Simulation summary

* CsK2Co2F9 (P63/mmc): PBE+U unit cell volume (28 atoms) 474.3 Å³
* Au₃InSb (P2/m, no. 10): DFT-PBEsol cell volume V (10 atoms) 215.7 Å³
* Ti3Cu3O (Fd-3m): DFT-r2SCAN unit cell volume (Z = 16) 1392 Å³
* Cs₂KMg₂Te₄Tl (Cm, no. 8): PET-OMAD-S (machine-learned potential) unit cell volume (20 atoms) 806.2 Å³
* La3Au9In2 (Immm): DFT-r2SCAN cell volume V (28 atoms) 629.4 Å³
* BaBiIrO₆Sr (P1, no. 1): DFT-HSE06 conventional cell volume (Z = 1) 147.8 Å³
* CuN₂Re (P6̄m2, no. 187): DFT-r2SCAN cell volume V (4 atoms) 42.72 Å³
* N₆NbTa₃Ti₂ (P6̄m2, no. 187): DFT-r2SCAN volume of the conventional unit cell 123.0 Å³, number of atoms in the cell 12
* BaCa2Zn (P4/mmm): HISS+SOC unit cell volume 157.7 Å³, number of atoms in the cell 4
* AsBa₂BiZn (P2₁/m, no. 11): PET-MAD-S 1.6 (machine-learned potential) volume of the conventional unit cell (10 atoms) 362.4 Å³
* Hf₄Se₁₀Zr (C2/m, no. 12): r2SCAN+D3(BJ) volume of the unit cell 755.1 Å³, number of formula units Z 2
* BBaPt₂ (P4/mbm, no. 127): DFT-PBEsol cell volume V 174.6 Å³, number of atoms in the cell 8
* Mg₂Pd (Fm3̄m, no. 225): DFT-PBE unit-cell volume 252.6 Å³, number of atoms in the cell 12
* B2 CuSc: DFT-r2SCAN cell volume V 33.93 Å³, number of atoms in the cell 2
* tetragonal potassium azide: DFT-HSE06 volume of the unit cell 272.3 Å³, number of formula units Z 4, volume per atom 17.02 Å³
* SrBaHf2O6 (P4/mmm): DFT-PBEsol unit-cell volume 141.2 Å³, number of atoms in the cell 10
* AgGaS₂ (silver gallium sulfide) (R3̄m, no. 166): DFT-PBEsol unit cell volume (hexagonal axes) 205.2 Å³, number of atoms in the cell 12
* GeIrTa (F4̄3m, no. 216): r2SCAN+D3(BJ) unit cell volume 212.0 Å³, number of atoms in the cell 12
* TiNi4H (Cmmm): DFT-r2SCAN cell volume 697.0 Å³, number of atoms in the cell 72
* NiAs-type PtSn (P6₃/mmc, no. 194): DFT-PBEsol unit-cell volume 80.12 Å³, number of atoms in the cell 4
* AsTeU (I4/mmm, no. 139): r2SCAN+rVV10 volume of the unit cell (12 atoms) 308.0 Å³
* CaMnN₃Sr (Cc, no. 9): DFT-r2SCAN unit cell volume 365.8 Å³, number of formula units Z 4
* CrLaO₆Sb (Cc, no. 9): r2SCAN+U unit cell volume (Z = 4) 480.2 Å³
* Ag2TiN2 (P-3m1): DFT (LDA) cell volume V (Z = 1) 58.82 Å³